Calculated properties

We ran DFT-PBEsol on Sn₇GeS₂Se₄Te₂ [I4mm] and found that its formation energy is -0.34 eV per atom.
When PbPd₅Si [P4/mmm] is calculated with DFT-r2SCAN, the unscreened plasma energy of free electrons is 3.36 eV, the least unscreened plasma energy over polarisations is 3.28 eV, the plasmonic quality −ε1/ε2 at 633 nm is 0.37, the sunlight absorbed by an opaque piece is 36 %, the daylight through a 10 nm film is 21 % and the width of hyperbolic range is 0.00 eV.
When RhScCa₂O₆ [P2₁/c] is calculated with DFT-r2SCAN, the field gradient Vzz (Ca) is -2.17 ×10²¹ V/m², the field gradient's asymmetry (Ca) is 0.06, the quadrupole coupling size (Ca) is 2.14 MHz, the highest NQR line (Ca) is 0.459 MHz, the field gradient Vzz (Sc) is -0.71 ×10²¹ V/m² and the field gradient's asymmetry (Sc) is 0.29.
We ran r2SCAN+U shifted to the HSE06 gap on NiTl₂GeO₆ [C2/m] and found that its refractive index at long wavelengths is 2.34, its electronic permittivity is 5.48, its refractive index at 589 nm is 2.58, its birefringence at long wavelengths is 0.171, its birefringence at 589 nm is 0.141 and its onset of direct absorption at 1 per μm is 2.09 eV.
When ZrAg₂BaS₄ [I222] is calculated with HSE06 + SOC, the undoped Seebeck coefficient (900 K) is 387 μV/K.
When the HoS(100)/Bi₂Al₄O₉(010) interface is calculated with r2SCAN+rVV10, the shortest distance across is 2.01 Å and the interface dipole is -0.66 eV.
We ran DFT-r2SCAN on Zn₄Au₃Mn [I4/mmm] and found that its formation energy is -0.21 eV per atom.
When Sr2La2MgMnO8 [Pmm2] is calculated with DFT-r2SCAN, the formation energy is -3.15 eV per atom.